Q: What does DFT-HSE06 give for Li2BeSbH [R3m]?
A: The E_form is -0.30 eV/atom.